At the DFT-HSE06 level, perovskite NaUO3(001) surface (terminated by 2 O over O, from the bulk band edges) shows a surface ionization potential of 5.72 eV.
According to DFT-r2SCAN, BaNi3Al2 (P6/mmm) has a Ba 5d projected DOS at the Fermi level (states/eV per Ba atom) of 0.46, a Ni 3d projected DOS at the Fermi level (states/eV per Ni atom) of 0.30 and an Al 3p projected DOS at the Fermi level (states/eV per Al atom) of 0.24.
At the r2SCAN+rVV10 level, Cs2BaI2Cl2 (I4/mmm) shows an average QTAIM charge of Cs of 0.86 e, an average QTAIM charge of Ba of 1.54 e, an average QTAIM charge of I of -0.80 e and an average QTAIM charge of Cl of -0.83 e.
According to DFT-HSE06, Be on Al's site next to Ti on Al's site in wurtzite AlN (P63mc) has an ε(+/0) − E_v of 0.42 eV, an E_c − ε(+/0) of 5.18 eV, an ε(0/-) − E_v of 4.07 eV, an E_c − ε(0/-) of 1.53 eV, an ε(-/2-) − E_v of 5.56 eV and an E_c − ε(-/2-) of 0.04 eV.
At the GW (G0W0@r2SCAN) level, dolomite-type SrMg(CO3)2 shows a calculated band gap of 9.02 eV.
According to DFT-r2SCAN, CdPbZr6 (P4/nmm) (2 + 2 superlattice) has a formation enthalpy of -0.15 eV per atom.
According to DFT (LDA), C15 Laves phase TaV2 (-3% uniaxial strain along [110], other dimensions held) has an electronic density of states near the Fermi level (within about 0.2 eV) of 1.394 states/eV per atom.
According to DFT-r2SCAN, Rh2Bi3 (P63/mmc) has an interband ε_2 at 3 eV of 14 and an interband ε_2 at 5 eV of 7.9.
At the DFT-r2SCAN level, perovskite YGaO3 (Pnma) shows an Y 4d PDOS per atom integrated over occupied states of 1.1, a mean energy of the filled yttrium 4d states measured from the valence band edge of -2.27 eV, a Ga 4s PDOS per atom integrated over occupied states of 0.5, a mean energy of the filled gallium 4s states measured from the valence band edge of -5.56 eV, a Ga 4p PDOS per atom integrated over occupied states of 0.7 and a mean energy of the filled gallium 4p states measured from the valence band edge of -3.26 eV.
At the r2SCAN+rVV10 level, ordered CdTe0.75Se0.25 (P-43m) (at 300 K) shows a κ_ph of 3.4 W/m·K, an isotope-pure lattice thermal conductivity (LTC) of 3.4 W/m·K, a phonon thermal conductivity κ_ph in grains of size 100 nm of 1.8 W/m·K, a lattice thermal diffusivity of 2.8 mm²/s, a C_V of 1.22 MJ/(m³ K) and a heat-capacity-weighted anharmonic linewidth (% of frequency) of 3.1.
According to DFT-r2SCAN, SrMg4Zn (Pmma) has an electronic density of states near the Fermi level (within about 0.4 eV) of 0.464 states/eV per atom.
At the DFT-r2SCAN level, the (112) surface of LaGeH (Pnma) shows a surface energy σ of 0.94 J/m².
At the DFT-r2SCAN level, CsK2Yb(PO4)2 (P-3m1) shows a Pugh's ratio B/G of 1.74, a v_l of 5.04 km/s, a transverse sound velocity of 2.87 km/s, a v_m of 3.19 km/s, a T_D of 381 K and a κ_L,min of 0.96 W/m·K.
According to revPBE0, ordered Mg0.2Hg0.4Zn0.4Se (C2221) has a calculated band gap of 1.82 eV.
According to DFT-HSE06, ordered Mg0.4Cd0.2Zn0.4Se (R3m) (on the lattice of Mg2CdZn2S5) has a calculated E_g^dir of 2.724 eV.
At the DFT-r2SCAN level, K6Hg3F14 (P3) shows a distance to the convex hull of 67 meV/atom, a cohesive energy E_c of 3.01 eV per atom, a mass density of 4.11 g/cm^3 and a ΔH_f (incl. SOC) of -2.193 eV per atom.
At the DFT-r2SCAN level, Cu2AgIn (Imm2) shows a shear elastic modulus of 27.1 GPa, a Young's modulus of elasticity of 75.2 GPa, a Poisson's ratio (μ) of 0.39, a mass density of 9.46 g/cm^3, a bulk modulus (K) of 113 GPa and a Ranganathan–Ostoja-Starzewski anisotropy index of 10.
At the DFT-r2SCAN level, Na2CrTi2Se6 (P-1) (remark: without LO-TO splitting) shows a highest optical phonon frequency at Γ of 305 cm-1.
At the DFT-r2SCAN level, LiPb2B5O10 (P21/m) shows an O 2p PDOS per atom integrated over occupied states of 4.9 and a mean energy of the filled oxygen 2p states measured from the valence band edge of -3.30 eV.
According to PET-MAD-S 1.6+D3(BJ) (machine-learned potential), ordered Mg0.5Cd0.5Se0.75Te0.25 (C2) has a softest optical mode frequency at q = 0 (negative if unstable) of 49.37 cm-1.
According to DFT-HSE06, Zn5In2S8 (I-4m2) (+0.8% uniaxial strain along [110]) has a calculated band gap of 2.64 eV. When unstrained Zn5In2S8 (hexagonal) is measured, the band gap is 2.84 eV.
According to DFT-r2SCAN, RuIrZn (I4mm) has a bulk modulus B of 231 GPa.
According to DFT-r2SCAN, Mg2ZnS3 (Cc) has a formation enthalpy of -1.41 eV per atom.
According to DFT-r2SCAN, In2BiSbSe4 (P2/m) (-1.6% biaxial strain in the (001) plane) has a lattice constant a of 7.227 angstrom, a b-axis length of 4.171 angstrom, a lattice constant c of 7.681 angstrom, a mass density of 6.617 g/cm^3, an average nearest-neighbor distance ⟨d_NN⟩ of 2.973 angstrom and a shortest Bi nearest-neighbour distance of 2.963 angstrom.
At the DFT-r2SCAN level, Ba2AuGa7 (P4mm) shows a shear elastic modulus of 31.4 GPa, a Young's modulus of elasticity of 79.7 GPa, a Poisson's ratio (μ) of 0.27, a mass density of 7.09 g/cm^3, a bulk modulus (K) of 57.6 GPa and a Ranganathan–Ostoja-Starzewski anisotropy index of 0.14.
At the DFT-PBEsol level, jeppeite (K2Ti6O13) (C2/m) shows a formation enthalpy of -3.01 eV per atom.
According to DFT-r2SCAN, TlPd(SO4)2 (P-1) has a volume of 14.1 Å3/atom.
At the r2SCAN+rVV10 level, the (100) surface of zinc-blende CdSe (F-43m) shows a surface energy σ of 0.58 J/m².
According to PET-OMAD-S (machine-learned potential), LaY (P4/mmm) has a Θ_D (elastic) of 142.8 K.
According to DFT-r2SCAN, SrZnSnF6 (P312) has a Kurtz–Perry effective second-harmonic generation coefficient d_KP of 0.40 pm/V, a d_max for E(2ω) ∥ E(ω) of 0.57 pm/V and a Miller's ratio of 0.083 pm/V.
At the DFT-r2SCAN level, CaMg3Ga4 (P4/mmm) shows a D(E_F) of 0.32 per eV per atom.
According to r2SCAN shifted to the HSE06 gap, ordered Ba0.5Sr0.5Cu2V2O8 (I-42d) has an energy at which direct absorption first reaches 1 per micrometre of 3.57 eV, a calculated onset–gap separation (E_onset − E_gap) of 0.01 eV, an energy at which direct absorption first reaches 10 per micrometre of 3.97 eV, a direct absorption coefficient at 589 nm of 0.00 per μm and an ideal solar conversion efficiency of a 0.5 micron thick PV cell without phonon-assisted absorption of 0.9 %.